Computed values

Crystal	Symmetry	Theory	Lightness (L*)	CIE a*	b* coordinate in CIELAB colour space	Colour coordinate C* (CIELAB)
SrPdCu2	Pmmn, #59	r2SCAN	76	3	2	3
ErTl	Pm-3m	r2SCAN	84	-1	-2	2